Simulation summary

Q: What does r²SCAN with HSE06 band edges give for a Zr-on-Po substitution in PoO2 [Fm-3m] (in the growth environment that most promotes this defect) (remark: further charges may be stable)?
A: The formation energy with Fermi level at valence band top (charge +4) is -2.23 eV and the formation energy with Fermi level at valence band top (charge 0) is 0.57 eV.

Task: estimate the PBEsol result for Ir3Si2 [P-3m1].
Answer: elastic constant C33 313.8 GPa, elastic constant C44 144.3 GPa, Drude plasma energy (mean over directions) 6.378 eV, Drude plasma energy (in the basal plane) 6.658 eV, Drude plasma energy (along c) 5.780 eV and resistivity times mean free path, ρλ (mean over directions) 12.93 10⁻¹⁶ Ω m²

Task: estimate the r²SCAN+U result for FePtPaO6 [P-31c].
Answer: mean electron effective mass 3.30 electron masses

Q: What does r2SCAN give for Hf3Co4P4 [Immm]?
A: The states at the Fermi level per eV per atom of its element (Hf 5d) is 0.23, the states at the Fermi level per eV per atom of its element (Co 3d) is 0.38 and the states at the Fermi level per eV per atom of its element (P 3p) is 0.067.

Q: What does r2SCAN give for Sr2CaRh4Sb3 [P-4m2]?
A: The wavelength (dip in reflectance) is 740 nm and the reflectance (dip in reflectance) is 47 %.

Q: What does HSE06 give for hexagonal SrNiO3?
A: The electronic permittivity is 5.30, the refractive index is 2.30, the birefringence is 0.762, the reflectance below the gap is 0.156 and the electronic polarisability is 8.34 Å³ per formula unit.

Task: estimate the r²SCAN with spin-orbit coupling result for LiSr2AlSi2 [Ibam].
Answer: inversion energy by r2SCAN (negative if inverted) 0.09 eV

Q: What does r2SCAN give for DyAlCO [P63mc]?
A: The volume is 13 Å³ per atom.